{"formula": "Sc₆Ni₅Ir", "sg": "Cmmm", "xc": "DFT (r2SCAN)", "wavelength (dip in reflectance) [nm]": 530, "reflectance (dip in reflectance) [%]": 31}
{"formula": "Sr₂CaAl₂P₄", "sg": "C2/m", "xc": "DFT (r2SCAN)", "electronic permittivity": 7.94, "ionic permittivity": 8.18, "refractive index": 2.82, "birefringence": 0.172, "reflectance below the gap": 0.227, "electronic polarisability [Å³ per formula unit]": 35.0}
{"formula": "Sr₂CdO₃", "sg": "Imm2", "case": "biaxially strained by +1.6% in the (001) plane", "xc": "SevenNet-l3i5 (machine-learned potential)", "remark": "without LO-TO splitting", "highest zone-center phonon [cm-1]": 415}
{"formula": "Cu₂GaAlS₄", "sg": "P1", "xc": "DFT-PBEsol", "remark": "doubtful: it relaxed to a cell whose proportions differ from the given one's by over 8%", "volume [Å³/atom]": 18.2}